DFT results

| formula | symmetry | method | remark | result |
|---|---|---|---|---|
| ScAu2 | #139 | MACE-MPA-0 (machine-learned potential) | - | unit cell volume 112.9 Å³; number of atoms in the cell 6; volume per atom 18.82 Å³ |
| La2ZnMo3O10 | #119 | MACE-MPA-0 (machine-learned potential) | - | conventional cell volume (Z = 2) 438.7 Å³ |
| Cd2Hg2Zn3Te7 | #160 | DFT-r2SCAN | - | unit cell volume (hexagonal axes) 1361 Å³; number of formula units Z 3 |
| BaMg4P | #65 | DFT-r2SCAN | - | cell volume 931.7 Å³; number of formula units Z 6 |
| Zr3C4 | #71 | SOGGA11 | - | unit-cell volume (Z = 2) 171.6 Å³ |
| Sr2SSe | #160 | DFT-HSE06 | - | unit cell volume (hexagonal axes) 352.6 Å³; number of formula units Z 3 |
| Heusler Ru2TiGa | #225 | DFT-r2SCAN | - | unit cell volume 222.6 Å³; number of formula units Z 4 |
| NbC | #194 | DFT-PBE | - | unit cell volume 52.82 Å³; number of atoms in the cell 4 |
| Al2SbP | R-3m | DFT-PBEsol | - | unit cell volume (hexagonal axes) 231.5 Å³; number of formula units Z 3 |
| TaWSe4 | Cm | PBE+D3(BJ) | - | cell volume V (12 atoms) 244.5 Å³ |
| SrI2 | #62 | HSE06+D3 | - | unit cell volume (12 atoms) 484.0 Å³ |
| ordered In0.375Ga0.125Al0.5As | #6 | DFT-PBEsol | - | volume of the conventional unit cell (16 atoms) 396.3 Å³; volume per atom 24.77 Å³ |
| CuRhO2 | P63/mmc | DFT-r2SCAN | - | unit cell volume 93.60 Å³; number of atoms in the cell 8; volume per atom 11.70 Å³ |
| SnHfSi2O8 | #12 | PET-OMAD-S (machine-learned potential) | - | unit cell volume 240.4 Å³; number of formula units Z 2 |
| Zr4Ti4Cu3Ag | #107 | EAM (force field) | doubtful: it relaxed to a cell whose proportions differ from the given one's by over 8% | unit cell volume 422.3 Å³; number of atoms in the cell 24 |
| Ga2AlB2As5 | #8 | DFT-PBEsol | - | volume of the unit cell (20 atoms) 376.4 Å³; volume per atom 18.82 Å³ |
| ZrSiGe2 | P-4m2 | SevenNet-l3i5 (machine-learned potential) | doubtful: it relaxed to a cell whose proportions differ from the given one's by over 8% | cell volume 96.52 Å³; number of formula units Z 1; volume per atom 24.13 Å³ |
| HfZn3Al2Ga | #12 | DFT-PBEsol | - | volume of the conventional unit cell (14 atoms) 245.6 Å³; volume per atom 17.54 Å³ |
| MgZnO2 | Pmn21 | DFT (LDA) | - | unit cell volume (8 atoms) 95.67 Å³ |
| PtCoO2 delafossite | - | DFT-r2SCAN | - | unit-cell volume (hexagonal axes, 12 atoms) 123.3 Å³; volume per atom 10.28 Å³ |
| W2MoPtTe8 | #6 | r2SCAN+D3(BJ) | - | unit cell volume 310.5 Å³; number of formula units Z 1 |
| HfNb8B12 | #71 | DFT-r2SCAN | - | cell volume 443.5 Å³; number of formula units Z 2 |
| Sr2LuUO6 | #14 | r2SCAN+U | - | cell volume V 300.6 Å³; number of atoms in the cell 20 |
| LiMg7 | #187 | DFT (LDA) | - | volume of the unit cell (8 atoms) 169.4 Å³ |
| SnWO5 | #31 | DFT-PBEsol | - | unit cell volume (Z = 2) 197.1 Å³; volume per atom 14.08 Å³ |
| Ruddlesden-Popper K3Zn2F7 | - | optB88-vdW | - | unit cell volume 355.6 Å³; number of atoms in the cell 24; volume per atom 14.81 Å³ |
| MgInAlO4 | #10 | r2SCAN+rVV10 | - | unit cell volume 154.4 Å³; number of atoms in the cell 14; volume per atom 11.03 Å³ |
| BSiAsN4 | R3 | N12 | - | volume of the unit cell (hexagonal axes, Z = 3) 264.9 Å³ |
| ordered VW0.5Mo0.5Se4 | #187 | rev-vdW-DF2 | - | cell volume 243.5 Å³; number of atoms in the cell 12 |
| Ti2PtNiSi2 | #11 | MACE-MPA-0 (machine-learned potential) | - | unit cell volume 170.0 Å³; number of formula units Z 2; volume per atom 14.17 Å³ |
| RuO3 | #40 | DFT-r2SCAN | - | unit cell volume (Z = 4) 239.2 Å³ |
| ordered In0.125Ga0.5Al0.375As | #160 | DFT-r2SCAN | - | volume of the unit cell (hexagonal axes, 48 atoms) 1127 Å³ |